{"compound": "Zr3SiO8", "space_group": "No. 12", "method": "DFT (PBEsol)", "cell volume (Z = 2) [Å³]": 273.3}
{"compound": "Zr3O", "space_group": "Cmmm", "method": "r2SCAN meta-GGA", "unit-cell volume (Z = 2) [Å³]": 142.3, "volume per atom [Å³]": 17.79}